Computed values

| formula | space group | theory | E_form [eV per atom] |
|---|---|---|---|
| Fr2LiSmI6 | Fm-3m, No. 225 | r2SCAN+rVV10 | -1.66 |